DFT results

Ca3Zr3Sn2C2 [P-4m2, no. 115] | SevenNet-0 (machine-learned potential) | volume of the conventional unit cell 210.4 Å³ | number of atoms in the cell 10 | volume per atom 21.04 Å³
VNbC2 [P-6m2, no. 187] | MACE-MPA-0 (machine-learned potential) | volume of the conventional unit cell (4 atoms) 42.18 Å³
Ba4SnGe [C2/c, no. 15] | r²SCAN | volume of the conventional unit cell 1081 Å³ | number of formula units Z 4
NiCoSi2 [P4/mmm, no. 123] | PBEsol | volume of the conventional unit cell (Z = 1) 42.65 Å³